At the GGA-PBE level, Sn2Ge7Si3 (P3m1, trigonal) shows a unit cell volume (Z = 1) of 297.9 Å³ and a volume per atom of 24.83 Å³.